{"formula": "Pb5SnS6", "sg": "P2/m", "xc": "PBEsol", "conventional cell volume [Å³]": 303.1, "number of formula units Z": 1}
{"formula": "ordered Zr2PtPdAl1.5Ga0.5", "sg": "Imm2", "xc": "r2SCAN", "conventional cell volume (24 atoms) [Å³]": 413.1}
{"formula": "Sr3Mg4ON4", "sg": "R-3m", "xc": "r2SCAN", "conventional cell volume (hexagonal axes, Z = 3) [Å³]": 532.8}
{"formula": "CdTiO3", "sg": "Pmc21", "xc": "r2SCAN", "conventional cell volume (20 atoms) [Å³]": 221.6, "volume per atom [Å³]": 11.08}
{"formula": "Pd2AuSn2", "sg": "C2/m", "xc": "PBEsol", "conventional cell volume [Å³]": 193.8, "number of atoms in the cell": 10}
{"formula": "Mo7C2", "sg": "P2_1/c", "xc": "r2SCAN", "conventional cell volume [Å³]": 974.2, "number of formula units Z": 8}
{"formula": "SnGeSiO6", "sg": "P2", "xc": "MACE-MPA-0 (machine-learned potential)", "conventional cell volume [Å³]": 158.4, "number of formula units Z": 1}
{"formula": "TaV3Re4", "sg": "Im-3m", "xc": "r2SCAN", "conventional cell volume (Z = 2) [Å³]": 231.2}
{"formula": "HgO", "sg": "F-43m", "xc": "revPBE", "conventional cell volume (8 atoms) [Å³]": 149.9}
{"formula": "CsRbNiH4", "sg": "I-4m2", "xc": "HSE06", "conventional cell volume (14 atoms) [Å³]": 307.8}
{"formula": "CdSO4", "sg": "Cmcm", "xc": "PBEsol", "conventional cell volume (24 atoms) [Å³]": 292.4}
{"formula": "TaPd", "sg": "P4/mmm", "xc": "r²SCAN+SOC", "conventional cell volume [Å³]": 32.08, "number of formula units Z": 1}